DFT results

Crystal, Symmetry, System, Method, Calculated bandgap [eV], measured
ordered In₀.₇₅Ga₀.₂₅Se, R3m, -, GW (G0W0@r²SCAN), 1.29, -
PtF₄, I4₁md, +0.75% uniaxial strain along [110], LDA, 1.24, -
TiSbPoO₆, P312, -, HSE06, 0.42, -
RhZrHf₂, P4/mmm, -0.8% uniaxial strain along [110], HSEsol+SOC, 0.00, -
IrLa₂Ca, R3m, at 4 GPa, r²SCAN+SOC, 0.00, -
pseudobrookite Ti₂MgO₅, -, -, GW (G0W0@r²SCAN), 4.92, band gap = 3.4 eV (pseudobrookite)
CdSbAs, P3m1, -, r2SCAN, 0.00, -
L12 Ni₃Ge, Pm-3m, -4.5% biaxial strain in the (111) plane, r2SCAN, 0.00, -
Bi₂SnCs₅P, P2₁/c, -, HSE06, 0.91, -
ZnBaF₆, R-3m, -, HSE06, 1.86, -
AgRb₂Cl, Cmcm, -, r2SCAN, 0.00, -
monoclinic Mg₂B₂O₅, -, -, HSE06, 7.25, -
Na₂KSb, Fm-3m, -, HISS, 1.83, "band gap = 1.0 eV (cubic, AlCu2Mn type, p-type)"
Au₄Ti, I4/m, "(100) surface plane, 9.7 Å film", HSE06, 0.00, -
MgTe, R-3m, "two-dimensional structure, 4 layers", HSE06+D3, 3.04, bulk MgTe (phase not stated): band gap = 3.6 eV
MoNbTe₄, P-3m1, +1% biaxial strain in the (0001) plane, HSE06, 0.00, -